DFT results

## BaPt2Ga (P63/mmc, hexagonal)
r²SCAN results
mean Bader charge (Ba): 1.32 e
mean Bader charge (Pt): -0.93 e
mean Bader charge (Ga): 0.53 e

## TiZn2In (P4/mmm, tetragonal)
r²SCAN results
mean Bader charge (Ti): 1.18 e
mean Bader charge (Zn): -0.39 e
mean Bader charge (In): -0.40 e

## Sc(NH3)2Br3 (P-1)
r2SCAN+rVV10 results
mean Bader charge (Sc): 1.99 e
mean Bader charge (N): -1.24 e
mean Bader charge (H): 0.43 e
mean Bader charge (Br): -0.69 e

## InAsS4 (I-4)
r2SCAN+rVV10 results
mean Bader charge (In): 1.34 e
mean Bader charge (As): 1.18 e
mean Bader charge (S): -0.63 e

## Sc5Mg4Al (P4/mmm)
r²SCAN results
mean Bader charge (Sc): 1.00 e
mean Bader charge (Mg): -0.73 e
mean Bader charge (Al): -2.08 e

## C10H8CoN8O2 (P-1, triclinic)
r2SCAN+rVV10 results
mean Bader charge (Co): 1.45 e
mean Bader charge (C): 0.90 e
mean Bader charge (O): -0.63 e
mean Bader charge (N): -1.25 e
mean Bader charge (H): 0.10 e

## ZnIn2Ga2 (R-3m, rhombohedral)
r²SCAN results
mean Bader charge (Zn): 0.04 e
mean Bader charge (In): 0.07 e
mean Bader charge (Ga): -0.09 e

## C3H9Cl3MnN2O2 (Pca21, orthorhombic)
r2SCAN+U+rVV10 results
mean Bader charge (N): -1.34 e
mean Bader charge (H): 0.45 e
mean Bader charge (Mn): 1.51 e
mean Bader charge (C): 0.65 e
mean Bader charge (O): -1.26 e
mean Bader charge (Cl): -0.76 e

## Ga4TiO8 (C2/m)
r²SCAN results
mean Bader charge (Ga): 1.99 e
mean Bader charge (Ti): 2.38 e
mean Bader charge (O): -1.29 e

## MnRhSnO6 (P42nm, tetragonal)
r2SCAN+U results
mean Bader charge (Mn): 2.05 e
mean Bader charge (Rh): 1.72 e
mean Bader charge (Sn): 2.62 e
mean Bader charge (O): -1.07 e

## K4SnAs2F14 (P-1, triclinic)
r²SCAN results
mean Bader charge (K): 0.91 e
mean Bader charge (Sn): 2.82 e
mean Bader charge (As): 2.07 e
mean Bader charge (F): -0.76 e

## Tl2AgMnCl6 (I4/m, tetragonal)
r2SCAN+U+rVV10 results
mean Bader charge (Tl): 0.80 e
mean Bader charge (Ag): 0.78 e
mean Bader charge (Mn): 1.53 e
mean Bader charge (Cl): -0.65 e

## sodium tetratungstate (P-1, triclinic)
r²SCAN results
mean Bader charge (Na): 0.91 e
mean Bader charge (W): 3.12 e
mean Bader charge (O): -1.10 e

## Ca6AgIn3 (P21/m)
r²SCAN results
mean Bader charge (Ca): 1.25 e
mean Bader charge (Ag): -2.07 e
mean Bader charge (In): -1.82 e

## YPt2Al3 (P6/mmm, hexagonal)
r²SCAN results
mean Bader charge (Y): 1.78 e
mean Bader charge (Pt): -3.33 e
mean Bader charge (Al): 1.62 e

## FeCoGe4 (I4/mcm, tetragonal)
r²SCAN results
mean Bader charge (Fe): 0.26 e
mean Bader charge (Co): -0.27 e
mean Bader charge (Ge): 0.00 e

## La10Bi3Te3 (P-62m, hexagonal)
r2SCAN+rVV10 results
mean Bader charge (La): 0.96 e
mean Bader charge (Bi): -1.68 e
mean Bader charge (Te): -1.51 e

## SrAu2(SO4)4 (C2/m, monoclinic)
r²SCAN results
mean Bader charge (Sr): 1.78 e
mean Bader charge (Au): 1.31 e
mean Bader charge (S): 4.05 e
mean Bader charge (O): -1.29 e

## MgPd2Zn10 (Fmmm, orthorhombic)
r²SCAN results
mean Bader charge (Mg): 1.60 e
mean Bader charge (Pd): -0.73 e
mean Bader charge (Zn): -0.01 e

## Sr2In3Bi2 (C2/m, monoclinic)
r2SCAN+rVV10 results
mean Bader charge (Sr): 1.37 e
mean Bader charge (In): -0.25 e
mean Bader charge (Bi): -0.99 e

## Sr2Rh3IrGa4 (P-4m2, tetragonal)
r²SCAN results
mean Bader charge (Sr): 1.40 e
mean Bader charge (Rh): -0.96 e
mean Bader charge (Ir): -1.12 e
mean Bader charge (Ga): 0.30 e

## CaAg2Au2 (I4/mmm, tetragonal)
r²SCAN results
mean Bader charge (Ca): 1.48 e
mean Bader charge (Ag): 0.04 e
mean Bader charge (Au): -0.78 e

## Sr2BiNiO6 (I4/m)
r2SCAN+U results
mean Bader charge (Sr): 1.63 e
mean Bader charge (Bi): 2.54 e
mean Bader charge (Ni): 1.50 e
mean Bader charge (O): -1.22 e

## 3R-niobium(IV) sulfide
r2SCAN+rVV10 results
mean Bader charge (Nb): 1.74 e
mean Bader charge (S): -0.87 e

## BaIrCu2 (R3m, rhombohedral)
r²SCAN results
mean Bader charge (Ba): 1.25 e
mean Bader charge (Ir): -1.06 e
mean Bader charge (Cu): -0.09 e

## cesium trichlorovanadate(II) (P63/mmc, hexagonal)
r2SCAN+U+rVV10 results
mean Bader charge (Cs): 0.88 e
mean Bader charge (V): 1.42 e
mean Bader charge (Cl): -0.77 e

## KH2Cl3 (C2/c, monoclinic)
r²SCAN results
mean Bader charge (K): 0.89 e
mean Bader charge (H): 0.40 e
mean Bader charge (Cl): -0.56 e

## Sc2ZnAl2 (C2/m, monoclinic)
r²SCAN results
mean Bader charge (Sc): 1.42 e
mean Bader charge (Zn): -1.74 e
mean Bader charge (Al): -0.55 e

## Li6NBr2Cl (I4/m, tetragonal)
r²SCAN results
mean Bader charge (Li): 0.89 e
mean Bader charge (N): -2.47 e
mean Bader charge (Br): -0.96 e
mean Bader charge (Cl): -0.95 e

## La2NiSb (Pnma, orthorhombic)
r2SCAN+rVV10 results
mean Bader charge (La): 1.25 e
mean Bader charge (Ni): -0.91 e
mean Bader charge (Sb): -1.59 e

## ZnCoAs2O7 (P21/c)
r2SCAN+U results
mean Bader charge (Zn): 1.46 e
mean Bader charge (Co): 1.47 e
mean Bader charge (As): 2.87 e
mean Bader charge (O): -1.24 e

## Ta2VMn (P4/mmm)
r²SCAN results
mean Bader charge (Ta): 0.24 e
mean Bader charge (V): 0.32 e
mean Bader charge (Mn): -0.80 e